Computed values

Sn$_{2}$B$_{2}$O$_{5}$ (#1) | r2SCAN | switching barrier upper bound: 263 meV/atom | polar well depth upper bound: 43.9 meV/atom | ideal switching field upper bound: 157 MV/cm | non-polar reference's energy above the crystal: 43.9 meV/atom